Simulation summary

HSE06 hybrid DFT predicts that Zn3Si (Pmm2, No. 25) (with the lattice vectors of Cu3Si) has a calculated bandgap of 0.00 eV.